monoclinic MnSnBr4 in C2/m; r2SCAN+U+rVV10; valence-band hole effective mass at an angle of 12° to the reciprocal axis c*: 0.43 m0; m*h,b: 1.1 m0; effective mass of holes at 12° to the a-axis: 1.7 m0
monoclinic TaOBr2 in C2/m; r2SCAN+rVV10; mh* (7° from c): 3.6 m0; hole effective mass mh* at 7° from the (100) normal: 4.9 m0; m*h,b: 30 m0
tetragonal RbAlF4 in I4/mcm; r2SCAN; ab-plane hole mass: 30 m0
α-BiTaO4; r2SCAN; hole effective mass along [100]: 1.7 m0; hole effective mass along c: 3.7 m0; m*h,b: 7.6 m0
BaCu4S3 in Pnma; r2SCAN; m*h,b: 0.28 m0; hole effective mass along [100]: 1.3 m0; hole effective mass along c: 2.7 m0
CsPb(BF4)Br2 in P-4m2; r2SCAN+rVV10; ab-plane hole mass: 0.35 m0; hole effective mass along c: 17 m0
C3H3IO2 in Cmce; r2SCAN+rVV10; hole effective mass along [100]: 2.3 m0; m*h,b: 3.7 m0; hole effective mass along c: 49 m0
monoclinic C5H5AgO4 in C2/c; r2SCAN+rVV10; m*h,b: 0.99 m0
Tl4InCl5 in I4; r2SCAN+rVV10; ab-plane hole mass: 1.9 m0; hole effective mass along c: 1.0 m0
orthorhombic Rb2LiGeBr5 in Cmc21; r2SCAN+rVV10; hole effective mass along [100]: 0.95 m0; hole effective mass along c: 1.7 m0; m*h,b: 2.8 m0
WCl3 in P1; r2SCAN+U+rVV10; mh* (5° from c): 2.0 m0; effective mass of holes in a direction inclined at 17° to [1−10]: 3.0 m0; hole mass 16° off the (010) normal: 14 m0
monoclinic KCe2Cl6 in C2/c; r2SCAN+U; hole effective mass along c: 7.9 m0